DFT results

1T-PdSe<sub>2</sub> in P-3m1 by HSE06 -> electronic DOS in a window of about ±0.2 eV centered on the Fermi energy 0.291 states/eV per atom, Fermi velocity averaged over the Fermi surface 5.508 10⁵ m/s
Si<sub>0.81</sub>Al<sub>0.1</sub>B<sub>0.09</sub>O<sub>0.35</sub>N<sub>1.04</sub> glass by r2SCAN+rVV10 (remark: a learned potential made the glass) -> site-averaged Al Born charge 2.77 e, site-averaged B Born charge 2.10 e, site-averaged N Born charge -2.34 e, site-averaged O Born charge -2.00 e, site-averaged Si Born charge 3.28 e
Li2NaInCl6 in R3, -2.4% biaxial strain in the (10-10) plane by r2SCAN -> strain energy E<sub>s</sub> 4.062 meV atom⁻¹, average of the two in-plane principal stresses (tension taken as positive) -1.253 GPa
orthorhombic Sr<sub>2</sub>ZnZrSe<sub>5</sub> in Cmc2<sub>1</sub> by r2SCAN+rVV10 shifted to the HSE06 gap -> computed E<sub>onset</sub> − E<sub>g</sub> 0.42 eV, direct-transition absorption onset at α = 10 × 10⁴ cm⁻¹ 2.71 eV, α at 589 nm (direct transitions only) 3.2 per μm, η<sub>max</sub> of an ideal 0.5 μm thick solar cell (direct transitions only) 22.2 %
Zn<sub>x</sub>Cu<sub>1−x</sub>WO<sub>4</sub> (x = 0.5) in P2/c, chemically disordered alloy by r2SCAN (remark: The cell didn't keep the structure that is given, since it was strained by 5%, so its values are those of a distorted form) -> ρ 7.85 g cm⁻³
rhombohedral Tb<sub>3</sub>Cr<sub>3</sub>Te<sub>4</sub> in R-3m by r2SCAN -> volume 24.4 Å³/atom
RbKHgF6 in P3m1 by HSE06 -> computed band gap 2.44 eV
orthorhombic ordered TiGa<sub>0.5</sub>Al<sub>1.5</sub> in Cmmm by PBEsol -> electronic DOS in a window of about ±0.2 eV centered on the Fermi energy 0.431 states/eV per atom, Hill shear modulus 82.81 GPa, Hill-averaged Young's modulus 200.4 GPa, Drude plasma energy ħω_p averaged over directions 3.567 eV, (ρλ)_avg over directions 17.52 10⁻¹⁶ Ω m², Poisson's ratio (Voigt–Reuss–Hill average) 0.210
FrSb2Se4 in P-1 by r2SCAN+rVV10 -> computed band gap 1.21 eV
Hg5BeSe2Te4 in P3m1 by MACE-MPA-0 (machine-learned potential) -> formation enthalpy -0.18 eV per atom
Ag6IF12 in R-3 by HSE06 -> computed band gap 0.00 eV
rhombohedral Sn<sub>2</sub>O<sub>3</sub> in R-3, at T = 300 K by r2SCAN+rVV10 -> lattice component of thermal conductivity (κ<sub>l</sub>) 20 W/m·K, isotope-pure lattice thermal conductivity (LTC) 20 W/m·K, lattice thermal conductivity at a crystallite size of 100 nm 7.2 W/m·K, thermal diffusivity due to phonons 10 mm²/s, C<sub>V</sub> 1.95 MJ/(m³ K), mode-heat-capacity-weighted average anharmonic linewidth as a percentage of frequency 1.1
Sr2Ag2Zn15 in R-3m by r2SCAN -> real part of the dielectric function at 633 nm -13, ε<sub>2</sub> at 633 nm 22
K2MnV4O12 in P21/c by r2SCAN+U -> energy above the ground-state hull 0.0 meV atom⁻¹, ρ 2.87 g cm⁻³; vs measured: density 2.84 g/cm³ (ronneburgite, single crystal, directly measured)
orthorhombic ZrNbCr in Imma by r2SCAN -> unsigned quadrupole coupling constant (QCC) of Nb 31.2 MHz, max. NQR freq. (Nb) 4.77 MHz, EFG tensor eigenvalue V<sub>zz</sub> for Cr 1.14 ×10²¹ V/m², Cr quadrupolar asymmetry parameter η<sub>Q</sub> 0.96, unsigned quadrupole coupling constant (QCC) of Cr 4.14 MHz, max. NQR freq. (Cr) 2.36 MHz
orthorhombic ordered Ge<sub>0.7</sub>Si<sub>0.3</sub> in Imm2 by r2SCAN -> lattice parameter a 3.957 Å, b 3.957 Å, length of lattice vector c 27.96 Å, ρ 4.494 g cm⁻³, mean nearest-neighbour distance 2.414 Å
triclinic C<sub>6</sub>H<sub>12</sub>Cl<sub>4</sub>N<sub>2</sub>O<sub>2</sub>Sn in P-1 by r2SCAN+rVV10 -> EFG tensor eigenvalue V<sub>zz</sub> for Sn -27.7 ×10²¹ V/m², Sn quadrupolar asymmetry parameter η<sub>Q</sub> 0.31
C15H15NO4S in P-1 by r2SCAN+rVV10 -> energy above the ground-state hull 217 meV atom⁻¹, cohesive energy of the solid 4.94 eV per atom, ρ 1.47 g cm⁻³
orthorhombic MnSeO<sub>3</sub> in Pnma by r2SCAN+U with spin-orbit coupling -> spin canting angle 0.33 °, weak ferromagnetic component of the moment per magnetic ion 0.029 Bohr magnetons
rhombohedral NaLi<sub>2</sub>PuBr<sub>6</sub> in R3 by HSE06 -> computed E<sub>g</sub> (direct) 3.49 eV
rhombohedral BaNi<sub>2</sub>Ga in R-3m by r2SCAN -> intraband plasma frequency 3.70 eV, Fermi-surface rms average of v<sub>F</sub> 4.83 ×10⁵ m/s, figure of merit ρ<sub>0λ</sub> 19.0 ×10⁻¹⁶ Ω m², smallest intraband plasma frequency 1.79 eV, largest principal plasma frequency 4.35 eV, best-axis ρλ 14.2 ×10⁻¹⁶ Ω m²
SmMg3Bi intermetallic in P4/nmm, tetragonal by PBEsol -> volume 25.1 Å³/atom
strontium scandium ruthenium oxide (Sr2ScRuO6) in C2/m, monoclinic by r2SCAN -> ρ 5.48 g cm⁻³, E<sub>compound</sub> − E<sub>competing</sub> phases -70 meV atom⁻¹, cohesive energy of the solid 5.87 eV per atom
hexagonal LiCuSi in P6<sub>3</sub>/mmc by r2SCAN -> formation enthalpy -0.15 eV per atom